Simulation summary

compound; space group; theory; result
Ta2W3Ni; R-3m; DFT-PBEsol; unit cell volume (hexagonal axes, 18 atoms) 285.5 Å³
Ca2Ru3RhSi4; P-4m2; DFT-r2SCAN; unit cell volume (10 atoms) 168.0 Å³
YScGaN3; P3m1; DFT-PBEsol; "conventional cell volume 69.60 Å³; number of atoms in the cell 6; volume per atom 11.60 Å³"
NaPS2; P21/m; HSE06+D3; "cell volume (Z = 2) 179.4 Å³; volume per atom 22.43 Å³"
BaPt5; P6/mmm; PET-OMat-S (machine-learned potential); "unit cell volume 119.2 Å³; number of formula units Z 1; volume per atom 19.87 Å³"
BaThN4; C2; DFT-PBEsol; conventional cell volume (12 atoms) 180.2 Å³
Dy3InSe2; P-3m1; r2SCAN+rVV10; "conventional cell volume 150.2 Å³; number of formula units Z 1"
Ca2TaMoO6; P2_1/m; r2SCAN+U; "conventional cell volume 245.2 Å³; number of atoms in the cell 20"
gold(I) sulfide (Au2S); P4/nmm; r2SCAN+rVV10; "conventional cell volume 134.9 Å³; number of atoms in the cell 6"
Mn5Ga3; P4/mmm; DFT-r2SCAN; unit cell volume (8 atoms) 115.8 Å³
CSi4; R3m; PET-OMat-S (machine-learned potential); "unit-cell volume (hexagonal axes) 482.1 Å³; number of atoms in the cell 30; volume per atom 16.07 Å³"
Ta3Te2; I4/mmm; vdW-DF3-opt2; conventional cell volume (Z = 2) 222.4 Å³
zinc-blende CdS; F-43m; DFT-PBE; "cell volume V 208.8 Å³; number of atoms in the cell 8; volume per atom 26.10 Å³"
HfNi5P2; Immm; DFT-r2SCAN; cell volume V (Z = 2) 192.5 Å³
Sn2VS3Te3; P3m1; r2SCAN+rVV10; "unit-cell volume (Z = 1) 233.9 Å³; volume per atom 25.99 Å³"
CaCoCl5; C2/c; DFT-PBE; cell volume V (Z = 4) 631.9 Å³